DFT results

1. Na3AsS3 in #198, substitutional gadolinium impurity at the sodium site, site 4a at 0.82 0.82 0.82: r2SCAN with HSE06 band edges (remark: further charges may be stable) zero phonon line (hole capture at charge +1) 1.86 eV, relaxation energy (hole capture at charge +1) 1.44 eV, mean phonon energy (hole capture at charge +1) 18 meV, lower bound on the Huang Rhys factor (hole capture at charge +1) 78.8, classical barrier to nonradiative capture (hole capture at charge +1) 0.03 eV
2. LiHo3Ge2O8F2 in C2/c, S on F's site: r2SCAN with HSE06 band edges (remark: further charges may be stable) zero phonon line (electron capture at charge 0) 3.53 eV, relaxation energy (electron capture at charge 0) 1.22 eV, mean phonon energy (electron capture at charge 0) 52 meV, lower bound on the Huang Rhys factor (electron capture at charge 0) 23.4, emission peak if radiative (electron capture at charge 0) 2.31 eV
3. Li12Mo5O17 in #2: r2SCAN+U hole mass (at 2° from a) 2.5 m_e
4. LaAg4Ga2 in Cmmm: r²SCAN mean Bader charge (La) 1.56 e, mean Bader charge (Ag) -0.29 e, mean Bader charge (Ga) -0.21 e
5. Pd3Ge in #71: r²SCAN elastic constant (C44) 30.5 GPa, elastic constant (C55) 80.5 GPa, elastic constant (C66) 59.6 GPa
6. MgIn2Se4 in #111: HSE06 volume 28.8 Å³/atom
7. AlPS4 in #2: r2SCAN+rVV10 energy above hull 53 meV/atom, cohesive energy 3.90 eV/atom, density 2.35 g/cm³
8. Ca2LuRuO6 in #14, at 600 K: r²SCAN frequency below which heat is carried (50%) 57 cm-1, frequency below which heat is carried (90%) 201 cm-1